Computed values

At the r2SCAN-L level, trigonal HgCd5Se4Te2 (space group P3m1, no. 156) shows a volume of the unit cell of 377.8 Å³, a number of formula units Z of 1 and a volume per atom of 31.49 Å³.
According to PBEsol, YSc4GaN6 (space group P3m1) (remark: doubtful: it relaxed to a cell whose proportions differ from the given one's by over 8%) has a volume of the unit cell (12 atoms) of 136.3 Å³ and a volume per atom of 11.36 Å³.
According to r2SCAN+SOC, Ta2Rh2GaAl (space group Amm2) has a volume of the unit cell (12 atoms) of 181.3 Å³ and a volume per atom of 15.11 Å³.
At the r2SCAN level, orthorhombic Au2Nb (space group Cmcm, no. 63) shows a volume of the unit cell of 208.2 Å³ and a number of atoms in the cell of 12.
At the PET-OMat-S+D3(BJ) (machine-learned potential) level, MgCd2Te3 (space group P3m1) shows a volume of the unit cell of 204.7 Å³ and a number of atoms in the cell of 6.
At the r2SCAN+SOC level, cubic NbN shows a volume of the unit cell of 85.83 Å³ and a number of atoms in the cell of 8.
According to PBEsol, tetragonal AlB2P2As (space group I-4m2, no. 119) has a volume of the unit cell of 179.5 Å³, a number of atoms in the cell of 12 and a volume per atom of 14.95 Å³.
According to PBEsol, tetragonal ScLaSb (space group I4/mmm, no. 139) has a volume of the unit cell of 331.7 Å³ and a number of atoms in the cell of 12.